Task: estimate the HSE06 with spin–orbit coupling result for hole transport in SrGeO3 (C2/c, no. 15).
Answer: S (300 K, doping 1e+18 cm⁻³) 688 uV/K, S (300 K, doping 1e+19 cm⁻³) 490 uV/K, S (300 K, doping 1e+20 cm⁻³) 297 uV/K and S (300 K, doping 1e+21 cm⁻³) 131 uV/K

Q: What does r2SCAN with spin–orbit coupling give for electrons in Ba2AlSbO6 (Fm-3m)?
A: The S (300 K, doping 1e+18 cm⁻³) is -330 uV/K, the S (300 K, doping 1e+19 cm⁻³) is -149 uV/K and the S (300 K, doping 1e+20 cm⁻³) is -41 uV/K.

Q: What does HSE06 with spin–orbit coupling give for negative charge carriers (e⁻) in K2Zn(H2P2O7)2·2H2O (P-1, no. 2)?
A: The S (300 K, doping 1e+18 cm⁻³) is -407 uV/K, the S (300 K, doping 1e+19 cm⁻³) is -216 uV/K and the S (300 K, doping 1e+20 cm⁻³) is -70 uV/K.

Task: estimate the r2SCAN with spin–orbit coupling result for hole transport in Ag4SnP10 (R3m, no. 160) (remark: The undoped crystal's own electrons and holes change the coefficient by 10 μV/K or more up to 10²⁰ per cm³ at 300 K, up to 10²⁰ at 600 K and up to 10²⁰ at 900 K, and the second set's often at heavier doping and lower temperature too. Those values, of which some even have their sign reversed, hang on the overlap, and on giving electrons and holes the same relaxation time. r2SCAN can close a real gap. HSE06 gives these bands no gap).
Answer: S (300 K, doping 1e+18 cm⁻³) 4 uV/K, S (300 K, doping 1e+19 cm⁻³) 6 uV/K, S (300 K, doping 1e+20 cm⁻³) 19 uV/K and S (300 K, doping 1e+21 cm⁻³) 25 uV/K

Task: estimate the HSE06 with spin–orbit coupling result for holes in LaLuO3 (R-3).
Answer: S (300 K, doping 1e+18 cm⁻³) 700 uV/K, S (300 K, doping 1e+19 cm⁻³) 502 uV/K, S (300 K, doping 1e+20 cm⁻³) 306 uV/K and S (300 K, doping 1e+21 cm⁻³) 130 uV/K

Task: estimate the r2SCAN with spin–orbit coupling result for electrons in Ca3AsCl3 (Pm-3m).
Answer: S (300 K, doping 1e+18 cm⁻³) -532 uV/K, S (300 K, doping 1e+19 cm⁻³) -335 uV/K, S (300 K, doping 1e+20 cm⁻³) -154 uV/K and S (300 K, doping 1e+21 cm⁻³) -46 uV/K

Q: What does HSE06 with spin–orbit coupling give for holes in Sr3ZnPtO6 (R-3c)?
A: The S (300 K, doping 1e+18 cm⁻³) is 727 uV/K, the S (300 K, doping 1e+19 cm⁻³) is 528 uV/K, the S (300 K, doping 1e+20 cm⁻³) is 331 uV/K and the S (300 K, doping 1e+21 cm⁻³) is 141 uV/K.

Q: What does HSE06 with spin–orbit coupling give for hole transport in BaCdGe (P63/mmc, no. 194)?
A: The S (300 K, doping 1e+18 cm⁻³) is -10 uV/K, the S (300 K, doping 1e+19 cm⁻³) is -5 uV/K and the S (300 K, doping 1e+20 cm⁻³) is 38 uV/K.

Task: estimate the r2SCAN with spin–orbit coupling result for hole transport in RbLi2(NH2)3 (Cmcm, no. 63).
Answer: S (300 K, doping 1e+18 cm⁻³) 655 uV/K, S (300 K, doping 1e+19 cm⁻³) 457 uV/K, S (300 K, doping 1e+20 cm⁻³) 262 uV/K and S (300 K, doping 1e+21 cm⁻³) 86 uV/K

Q: What does r2SCAN with spin–orbit coupling give for negative charge carriers (e⁻) in CaLa2Te4 (I-42d, no. 122)?
A: The S (300 K, doping 1e+18 cm⁻³) is -424 uV/K, the S (300 K, doping 1e+19 cm⁻³) is -238 uV/K, the S (300 K, doping 1e+20 cm⁻³) is -131 uV/K and the S (300 K, doping 1e+21 cm⁻³) is -74 uV/K.

Task: estimate the HSE06 with spin–orbit coupling result for electrons in CsNa3Li12Ge4O16 (I4/m).
Answer: S (300 K, doping 1e+18 cm⁻³) -402 uV/K, S (300 K, doping 1e+19 cm⁻³) -212 uV/K and S (300 K, doping 1e+20 cm⁻³) -68 uV/K

Task: estimate the r2SCAN with spin–orbit coupling result for negative charge carriers (e⁻) in B1 RbCl.
Answer: S (300 K, doping 1e+18 cm⁻³) -385 uV/K, S (300 K, doping 1e+19 cm⁻³) -196 uV/K and S (300 K, doping 1e+20 cm⁻³) -60 uV/K